DFT results

According to r²SCAN, NiRu5 (Amm2) has a stiffness coefficient c44 of 172 GPa, a stiffness coefficient c55 of 131 GPa and a stiffness coefficient c66 of 143 GPa. According to r²SCAN, a (110)-oriented surface of Tl2Ru2O7 pyrochlore has an E_vac − EF of 5.31 eV. At the r²SCAN level, Mo2RuSi (Immm) shows an average imaginary part of the interband relative permittivity (800–2500 nm) of 20. According to GGA-PBEsol, Nb4AlC3 (P6_3/mmc) has an incompressibility of 230 GPa. At the HSE level, a two-dimensional structure of C3NH5I (cell parameters taken from C3NH5Br) (remark: without LO-TO splitting) shows a highest optical phonon frequency at Γ of 3216 1/cm. According to GGA-PBEsol, ordered YTe0.5Se0.5 (P4mm) has an E_form of -1.57 eV per atom. At the r²SCAN level, NaCl-type TmP shows an E_form of -1.87 eV per atom. According to PBEsol+DMFT, Cr substituting for Mn in MnCo3Se4 (P-43m) (1 in 4) has a max. long-lived d moment (PM state) of 1.046 μ_B and a max. d-shell μ_inst of 2.287 μ_B. At the r²SCAN level, Ho5Ru19P12 (P-62m) shows a volume per atom of 14.7 Å³ per atom. At the r2SCAN+rVV10 level, a-Sb50Te34As16 (remark: a learned potential made the glass) shows a mass density of 5.933 g/cm³, an E-modulus of 25.060 GPa, an average coordination number of 2.847, an avg. bond length of 2.834 Å and a formation energy per atom of 0.062 eV per atom. According to r2SCAN+rVV10, Zn(O2)Cl2 (P-1) has an electron effective mass of 14.00 m0. According to optB88-vdW, MoV2S6 (R-3) has an average DOS within approximately ±0.2 eV of the Fermi level of 0.628 states/eV per atom. At the HSE06+SOC level, conduction electrons in costibite CoSbS (Pmn2_1) shows a Seebeck coefficient at 600 K and a carrier concentration of 1e+18 cm⁻³ of -506 μV/K, a Seebeck coefficient at 600 K and a carrier concentration of 1e+19 cm⁻³ of -451 μV/K, a Seebeck coefficient at 600 K and a carrier concentration of 1e+20 cm⁻³ of -269 μV/K and a Seebeck coefficient at 600 K and a carrier concentration of 1e+21 cm⁻³ of -142 μV/K. According to r²SCAN, Ru2ZnGe (Fm-3m) has a site-resolved magnetic moment (Ru) of 0.19 μ_B. According to r2SCAN+rVV10, Ag3Bi3MnSe8 (R-3m) has an occupied Mn 3d band center relative to the Fermi level of -3.48 eV, a 4p orbital population per Se atom (occupied states) of 4.6 and an occupied Se 4p band center relative to the Fermi level of -2.92 eV. According to GFN1-xTB (tight binding), Al4NAs3 (Pmm2) (cell parameters taken from Ga4NAs3) has a lowest zone-center optical phonon frequency (negative if imaginary) of 66.64 1/cm. According to r2SCAN+SOC, SrAg2MgF6 (P2_1/c) has a spin-splitting energy ΔE (VB) of 0.00 meV, a k-linear spin-splitting coefficient of the valence band of 0.00 eV Å, a spin-splitting energy ΔE (CB) of 0.00 meV and a linear spin-splitting coefficient of the conduction band of 0.00 eV Å. At the r²SCAN level, YNiGe (Pnma) shows a reflectivity (450 nm) of 40 %, a reflectivity (550 nm) of 43 %, a reflectivity (633 nm) of 46 % and a reflectivity (650 nm) of 47 %. According to r2SCAN+rVV10, LiHCl2 (Cm) has an energy above the convex hull of 38 meV atom⁻¹, an E_coh of 2.99 eV per atom and a ρ of 1.72 g/cm³. According to r2SCAN+rVV10, with independent particles, NaY2Te3 (Immm) has an optical constant k of the film at 365 nm of 1.16 and a real part of the film's complex refractive index at 365 nm of 3.12. At the r²SCAN level, Pa6UN12 (R-3) shows a volume per atom of 14.5 Å³ per atom. According to r2SCAN+rVV10 shifted to the HSE06 gap, C14H18Cl2N2S2 (P2_1/c) has an E_onset (direct absorption, α = 1/μm) of 3.50 eV, a calculated energy difference ΔE (absorption onset minus band gap) of 0.30 eV, an E_onset (direct absorption, α = 10/μm) of 4.06 eV, a direct contribution to the absorption coefficient at 589 nm of 0.00 per μm and an ideal PCE at 0.5 μm absorber thickness (direct transitions only) of 1.6 %. According to r²SCAN, HfZr2Ni4Bi2Sb2 (I-42m) (at 600 kelvin) has a 50% thermal conductivity accumulation frequency of 43 1/cm and a 90% thermal conductivity accumulation frequency of 117 1/cm. At the r²SCAN level, MgCu3 (I4/mmm) shows a dip position in the reflection spectrum of 450 nm and a R_min at the reflectivity dip of 41 %.